Calculated properties

HSE06 + spin-orbit coupling gives conduction electrons in Sr3ZnSb2O9 (P-3m1) a thermopower S with 1e+18 carriers/cm³ at 900 K of -458 μV/K, a thermopower S with 1e+19 carriers/cm³ at 900 K of -264 μV/K and a thermopower S with 1e+20 carriers/cm³ at 900 K of -101 μV/K.
HSE06 + spin-orbit coupling gives holes in 3R-AgGaO2 a thermopower S with 1e+18 carriers/cm³ at 900 K of 817 μV/K, a thermopower S with 1e+19 carriers/cm³ at 900 K of 618 μV/K, a thermopower S with 1e+20 carriers/cm³ at 900 K of 420 μV/K and a thermopower S with 1e+21 carriers/cm³ at 900 K of 224 μV/K.
r²SCAN + spin-orbit coupling gives holes in V2MoO8 (C2/m) (remark: The undoped crystal's own electrons and holes change the coefficient by 10 μV/K or more up to 10²⁰ per cm³ at 300 K, up to 10²¹ at 600 K and up to 10²¹ at 900 K, and the second set's often at heavier doping and lower temperature too. Those values, of which some even have their sign reversed, hang on the gap, and on giving electrons and holes the same relaxation time. r2SCAN usually makes a gap too narrow) a thermopower S with 1e+18 carriers/cm³ at 900 K of -80 μV/K, a thermopower S with 1e+19 carriers/cm³ at 900 K of -78 μV/K, a thermopower S with 1e+20 carriers/cm³ at 900 K of -47 μV/K and a thermopower S with 1e+21 carriers/cm³ at 900 K of 175 μV/K.
r²SCAN + spin-orbit coupling predicts that holes in La2Ti2O7 (C2/m) has a thermopower S with 1e+18 carriers/cm³ at 900 K of 844 μV/K, a thermopower S with 1e+19 carriers/cm³ at 900 K of 645 μV/K, a thermopower S with 1e+20 carriers/cm³ at 900 K of 447 μV/K and a thermopower S with 1e+21 carriers/cm³ at 900 K of 252 μV/K.